DFT results

Crystal	Symmetry	Theory	Result
B2AlSb3	#44	GGA-PBEsol	volume of the conventional unit cell 255.8 Å³; number of atoms in the cell 12
PbGeO4	Cmmm	GGA-PBEsol	unit cell volume (12 atoms) 140.4 Å³; volume per atom 11.70 Å³